compound  symmetry  theory  remark  result
monoclinic dinickel boride  C2/m, No. 12  r²SCAN  -  elastic constant (C11) 333 GPa; elastic constant (C12) 203 GPa; elastic constant (C13) 152 GPa; elastic constant (C22) 320 GPa; elastic constant (C23) 176 GPa; elastic constant (C33) 398 GPa
F-43m CdTe(110) on P43212 Cu2S(101), fit 2  -  r2SCAN+rVV10  -  work of separation 0.413 J/m²; shortest distance across 2.51 Å; interface dipole -0.710 eV
SnO$_{2}$(110) [P4$_{2}$/mnm]/CdO(100) [Fm$\bar{3}$m] junction  -  r2SCAN+rVV10 with HSE06 band edges  -  valence offset (film less substrate) -0.03 eV; conduction offset (film less substrate) 1.95 eV
TlInS2-III  P63/mmc  r2SCAN with spin–orbit coupling  The undoped crystal's own electrons and holes change the coefficient by 10 μV/K or more up to 10¹⁸ per cm³ at 600 K and up to 10¹⁹ at 900 K, and the second set's often at heavier doping and lower temperature too. Those values hang on the gap, and on giving electrons and holes the same relaxation time. r2SCAN usually makes a gap too narrow. HSE06 gives these bands a gap of 0.82 eV  undoped Seebeck coefficient (600 K) -55 μV/K